[r²SCAN] RbNaMoO₄ (space group P3, trigonal): net magnetic moment = 0.00 μB per atom
[r²SCAN] PmErIn₂ (space group Fm3̄m, cubic) (remark: 4f moments left out): net magnetic moment = 0.00 μB per atom